With r²SCAN, we obtain for corundum-type Mg4Nb2O9 a self-trapping energy E_ST for electrons of 0.58 eV, an electron polaron level below the CBM of 1.70 eV and an E_CBM − E_level for an electron self-trapped on niobium of 1.70 eV.